Simulation summary

r²SCAN+rVV10 gives Na$_2$LiAcBr$_6$ (No. 146) an electron mass (in the ab plane) of 0.46 m_e and an electron mass (along c) of 0.56 m_e.
r²SCAN+rVV10 gives CsNp2Cl6 (C2/m) an electron mass (along a) of 8.8 m_e.
DFT-r2SCAN predicts that AgAsOS (No. 4) has an electron mass (along b) of 0.42 m_e, an electron mass (at 3° from the normal to the bc plane) of 0.65 m_e and an electron mass (at 3° from c) of 4.4 m_e.
DFT-r2SCAN gives Cu$_4$ZnFeGe$_2$S$_8$ (No. 38) an electron mass (along c) of 6.0 m_e, an electron mass (along b) of 10 m_e and an electron mass (along a) of 24 m_e.
DFT-r2SCAN gives Ag$_2$Cr$_2$PS$_6$ (No. 12) an electron mass (along b) of 4.6 m_e, an electron mass (at 13° from [101]) of 7.5 m_e and an electron mass (at 5° from [10−1]) of 9.9 m_e.
DFT-r2SCAN predicts that KPuO(PO$_4$) (No. 15) has an electron mass (along c) of 1.4 m_e.
r²SCAN+U+rVV10 predicts that V2BrCl3 (C2/m) has an electron mass (along b) of 1.6 m_e and an electron mass (along c) of 3.0 m_e.
r²SCAN+rVV10 gives LiAsBr$_4$ (No. 15) an electron mass (at 3° from the normal to the ab plane) of 1.1 m_e, an electron mass (at 3° from a) of 4.2 m_e and an electron mass (along b) of 4.3 m_e.
r²SCAN+rVV10 gives KScP$_2$Se$_7$ (No. 5) an electron mass (at 2° from the normal to the bc plane) of 0.33 m_e, an electron mass (along b) of 0.50 m_e and an electron mass (at 2° from c) of 2.7 m_e.
r²SCAN+U gives CdUMoO6 (P42nm) an electron mass (in the ab plane) of 1.8 m_e and an electron mass (along c) of 34 m_e.
r²SCAN+rVV10 predicts that KOsCl$_6$ (No. 15) has an electron mass (at 9° from [101]) of 4.7 m_e and an electron mass (at 14° from [10−1]) of 6.0 m_e.
DFT-r2SCAN predicts that Cs$_2$LiCr(CN)$_6$ (No. 14) has an electron mass (along b) of 3.0 m_e and an electron mass (along a) of 3.6 m_e.
r²SCAN+rVV10 predicts that CsMnScS$_3$ (No. 63) has an electron mass (along c) of 0.74 m_e and an electron mass (along a) of 1.5 m_e.
r²SCAN+U gives CrAm$_2$SbO$_7$ (No. 74) an electron mass (along b) of 3.6 m_e, an electron mass (along a) of 3.7 m_e and an electron mass (along c) of 6.1 m_e.
DFT-r2SCAN gives Np$_2$H$_2$SeS (No. 164) an electron mass (in the ab plane) of 0.42 m_e and an electron mass (along c) of 0.39 m_e.
r²SCAN+rVV10 gives C$_{17}$H$_{14}$O$_2$ (No. 9) an electron mass (at 6° from c) of 4.7 m_e, an electron mass (at 6° from the normal to the bc plane) of 9.6 m_e and an electron mass (along b) of 10 m_e.
r²SCAN+rVV10 predicts that MgHg2Cd2Se5 (I-4m2) has an electron mass (in the ab plane) of 0.078 m_e and an electron mass (along c) of 0.095 m_e.
r²SCAN+rVV10 predicts that C$_{10}$H$_8$N$_2$O$_2$S (No. 2) has an electron mass (at 5° from [110]) of 3.6 m_e, an electron mass (at 10° from [1−10]) of 13 m_e and an electron mass (at 2° from the normal to the ab plane) of 48 m_e.
DFT-r2SCAN gives LiCaYS$_3$ (No. 12) an electron mass (along b) of 0.30 m_e, an electron mass (along c) of 0.38 m_e and an electron mass (normal to the bc plane) of 1.1 m_e.
r²SCAN+rVV10 predicts that Cs4Cl3F (Cmmm) has an electron mass (along c) of 0.42 m_e, an electron mass (along a) of 0.43 m_e and an electron mass (along b) of 0.43 m_e.
r²SCAN+U+rVV10 gives RbCdVBr$_6$ (No. 5) an electron mass (along b) of 15 m_e and an electron mass (at 16° from the normal to the bc plane) of 21 m_e.
DFT-r2SCAN predicts that CsPF$_6$ (No. 148) has an electron mass (in the ab plane) of 0.54 m_e and an electron mass (along c) of 0.59 m_e.
DFT-r2SCAN predicts that LiMg2RuH7 (P63/mmc) has an electron mass (in the ab plane) of 0.67 m_e and an electron mass (along c) of 1.2 m_e.
DFT-r2SCAN predicts that RaCu$_3$O$_4$ (No. 65) has an electron mass (along a) of 0.36 m_e.
DFT-r2SCAN predicts that Na3La2(BO3)3 (Amm2) has an electron mass (along c) of 0.58 m_e, an electron mass (along a) of 0.58 m_e and an electron mass (along b) of 0.69 m_e.
r²SCAN+rVV10 gives Sc2SmTl3Te6 (C2/m) an electron mass (along a) of 0.55 m_e, an electron mass (along b) of 0.68 m_e and an electron mass (normal to the ab plane) of 18 m_e.
r²SCAN+rVV10 gives K$_2$ZnBr$_4$ (No. 4) an electron mass (at 8° from c) of 0.38 m_e, an electron mass (along b) of 0.40 m_e and an electron mass (at 8° from the normal to the bc plane) of 0.44 m_e.
r²SCAN+rVV10 predicts that RbTlInCl$_3$ (No. 12) has an electron mass (at 19° from c) of 1.1 m_e, an electron mass (along b) of 1.4 m_e and an electron mass (at 19° from the normal to the bc plane) of 2.1 m_e.
DFT-r2SCAN gives KAsOF4 (P21/c) an electron mass (at 9° from c) of 0.76 m_e, an electron mass (along b) of 0.85 m_e and an electron mass (at 9° from the normal to the bc plane) of 0.99 m_e.
r²SCAN+U gives NiCoGeO4 (P4122) an electron mass (in the ab plane) of 0.38 m_e and an electron mass (along c) of 0.37 m_e.
r²SCAN+rVV10 gives C12H36Cl2MoP4 (I-42m) an electron mass (in the ab plane) of 7.7 m_e and an electron mass (along c) of 5.5 m_e.
r²SCAN+rVV10 gives Na$_2$BaS$_2$ (No. 164) an electron mass (in the ab plane) of 0.54 m_e and an electron mass (along c) of 1.5 m_e.